Formula	Space group	System	Theory	Remark	Result	lab value
RbKS	Pnma	-	r2SCAN+rVV10 and r2SCAN	-	electron–LO-phonon coupling constant αe 2.32; electron polaron binding energy Ep 61 meV; conduction-band polaron mass 0.50 mₑ; Frohlich coupling strength for holes 6.22; effective longitudinal optical phonon frequency 25 meV	-
SnNb2O6	C2/c	-	DFT-r2SCAN	-	electron polaron level depth (E_CBM − ε_pol) 0.91 eV; electron self-trapping energy 0.18 eV; energy gain from electron self-localization on a metal or metalloid atom 0.18 eV	-
Co2Ni4N	Cmmm	double counting: fixed, bands: r2scan, kelvin: 600	r2SCAN+DMFT at 600 K with a fixed double counting	-	spectral weight on magnetic ions normalised to the total at the poorer edge of the DMFT energy gap, assigned 0 if there is no gap or a broad band sets it 0.00 %	-
orthorhombic Ca2YPt	Amm2	-	DFT-r2SCAN	-	DOS at the Fermi level (SOC included) 0.64 per eV per atom; SOC-corrected cohesive energy 3.95 eV atom⁻¹	-
orthorhombic Sr2LaNbN4	Pmn21	-	DFT-r2SCAN	-	effective mass of electrons 0.91 mₑ	-
cubic Mg2NbIr	F-43m	(1 1 0) facet, 18.0 Å film	DFT-r2SCAN	-	average nearest-neighbour interatomic distance 2.691 angstrom; extent of the slab's atomic coordinates along the surface normal 18.28 angstrom; minimum nearest-neighbour distance 2.548 angstrom	-
monoclinic LaFCl2	C2/c	on the lattice of TbFCl2	DFT-HSE06	-	calculated smallest valence-to-conduction band gap at the same k-point 6.507 eV	-
Ta5W5Mo2	C2/m	-	DFT-r2SCAN	-	spectral reflectance R(λ) at 450 nm 52 %; spectral reflectance R(λ) at 550 nm 53 %; spectral reflectance R(λ) at 633 nm 57 %; spectral reflectance R(λ) at 650 nm 58 %	-
rhombohedral BaCaNiZn	R3m	-	r2SCAN+rVV10	-	average volume of barium atoms by Bader partitioning 38.8 Å^3; average volume of calcium atoms by Bader partitioning 29.1 Å^3; average volume of nickel atoms by Bader partitioning 28.0 Å^3; average volume of zinc atoms by Bader partitioning 24.8 Å^3	-
HfZrO4	Pc	Mg_Hf–Sc_Hf, an ordered alloy	DFT-HSE06	-	charge-state transition level (−1/−3) referenced to the VBM 1.66 eV; charge-state transition level (−1/−3) under the CBM 3.92 eV	-
10H-SiC	P3m1	+0.5% uniaxial strain along [0001]	DFT-PBEsol	-	frequency of the lowest Γ-point optical mode (negative values denote imaginary frequencies) 89.32 cm^-1; average high-frequency dielectric constant 7.200; orientationally averaged refractive index in the long-wavelength limit 2.683; optical birefringence (extraordinary minus ordinary) 0.059	unstrained SiC (phase not stated): electronic permittivity 6.7 (approximate), refractive index 2.68 (average), size of the birefringence 0.043 (visible)
trigonal CsInBiH	P3m1	-1% biaxial strain in the (0001) plane	DFT-PBEsol	doubtful: the gap is so narrow that the bands may be crossed or inverted	calculated smallest valence-to-conduction band gap at the same k-point 0.136 eV	-
tetragonal Fe5Pb	P4/mmm	-	DFT-r2SCAN	-	bulk modulus 96 GPa	-
orthorhombic TiRuPt	Amm2	-	DFT-r2SCAN	-	calculated band gap including spin-orbit coupling 0.00 eV	-
tetragonal CuMg2GaSe4	I-42m	point defect Si_Ga, in the growth that favours it most	r2SCAN with HSE06 band edges	further charges may be stable	E_f(q = +1, EF = E_VBM) -0.50 eV; E_f(q = 0, EF = E_VBM) 1.58 eV; E_f(q = -1, EF = E_VBM) 3.64 eV	-
CoNiCuAl2	P3m1	-	DFT-r2SCAN	-	frequency of the lowest Γ-point optical mode (negative values denote imaginary frequencies) 143.7 cm^-1	-
chalcopyrite MgSiN2	-	+3% biaxial strain in the (001) plane	DFT-r2SCAN	-	strain perpendicular to the (001) plane -4.705 %	-
orthorhombic Ca4TiSiO8	Cmmm	-	MS2	doubtful: it includes the strain energy of another functional's geometry	enthalpy of mixing ΔH_mix from the I4/mmm end members Ca2SiO4 and Ca2TiO4 -22.42 meV atom⁻¹	-
melt-quenched amorphous Ba0.38B0.31Si0.31O1.465	-	-	r2SCAN+rVV10	a learned potential made the glass	minimum thermal conductivity at 300 K (Cahill-Pohl model) 0.71 W/m·K; Cahill-Pohl lower limit to the thermal conductivity at high T 0.76 W/m·K; longitudinal wave velocity 4.13 km s⁻¹; shear-wave velocity VS 2.16 km s⁻¹	-
rhombohedral RbAgPb2Br6	R3	-	r2SCAN+rVV10 shifted to the HSE06 gap	-	direct-transition absorption onset at α = 1 × 10⁴ cm⁻¹ 3.46 eV; calculated absorption onset relative to the band gap 0.12 eV; direct-transition absorption onset at α = 10 × 10⁴ cm⁻¹ 3.68 eV; coefficient of direct absorption for 589 nm light 0.00 per μm; ideal PCE at 0.5 μm absorber thickness (direct transitions only) 1.4 %	-
S_Si at the C54-TiSi2(311)/Si(111) interface	-	1.3×10¹⁴ per cm²	DFT-r2SCAN	a lone dopant may differ; an idealized interface; this method failed its lab check	n-type SBH modulation by the interfacial dopant, relative to the undoped contact -0.03 eV	-
hexagonal La10Si8O3(10-10)/rhombohedral MoS2(0001) interface	-	-	r2SCAN+rVV10	this method failed a lab check: work of separation	W_sep 0.87 J m-2	-
monoclinic KAlF4	P21/m	at 300 K	DFT-r2SCAN	-	median phonon group velocity (heat-carrying modes, κ_max direction) 2.7 km s⁻¹; median phonon lifetime (heat-carrying modes, κ_max direction) 1.1 ps	-
rhombohedral TlMnSe2	R-3m	-	DFT-r2SCAN	-	ε1 at 633 nm 3.4; optical dielectric constant (imaginary part, 633 nm) 7.5	-
orthorhombic BiMn2O2(PO4)	Pnma	at 300 K	r2SCAN+U	-	CV 2.33 MJ/(m³ K)	-
cubic Fr2RbCeCl6	Fm-3m	-	r2SCAN+U	-	average volume of francium atoms by Bader partitioning 51.2 Å^3; average volume of rubidium atoms by Bader partitioning 26.3 Å^3; average volume of cerium atoms by Bader partitioning 19.6 Å^3; average volume of chlorine atoms by Bader partitioning 40.1 Å^3	-
orthorhombic La5PtGe2	Pbam	-	DFT-r2SCAN	-	imaginary part of the interband dielectric function at 0.5 eV 52; imaginary part of the interband dielectric function at 0.75 eV 44; imaginary part of the interband dielectric function at 1 eV 32; imaginary part of the interband dielectric function at 1.25 eV 27; imaginary part of the interband dielectric function at 1.5 eV 26; imaginary part of the interband dielectric function at 2 eV 16	-
B3 MgTe	-	temperature: 300	DFT-HSE06	-	largest principal value of the lattice thermal conductivity tensor at 300 K (HSE06, phonon BTE) 17.63 W/m·K; direction-averaged LTC in the isotopically pure limit at 300 K (phonon BTE at the HSE06 level) 18.58 W/m·K; HSE06-BTE ratio of four-phonon to total scattering for heat-conducting modes at T = 300 K 20.0 %; phonon mean-free-path at a normalised accumulated thermal conductivity of 0.5 at 300 K (Peierls–Boltzmann equation, HSE06) 134.8 nm; κ_lat (a axis, 300 K, HSE06 BTE) 17.63 W/m·K; lattice thermal conductivity κb at 300 K from HSE06 BTE calculations 17.63 W/m·K	-
monoclinic Sr2GeO4	P21/c	-	DFT-r2SCAN	-	cell volume per atom 14.9 Å^3/atom	-
cubic Cu6FeO8	Fm-3m	-	r2SCAN+U	-	minimum copper–oxygen bond distance d_min 1.90 angstrom; minimum iron–oxygen bond distance d_min 2.18 angstrom	-
cubic CdTe(110)/trigonal CaMg2N2(10-11) interface, fit 3	-	-	r2SCAN+rVV10	-	W_sep 0.508 J m-2; shortest nearest-neighbor distance across the interface 2.35 angstrom; interface dipole potential 1.70 eV	-
trigonal Cd3HgSTe3	P3m1	-1.5% uniaxial strain along [11-20]	DFT-PBEsol	-	frequency of the lowest Γ-point optical mode (negative values denote imaginary frequencies) 19.46 cm^-1	-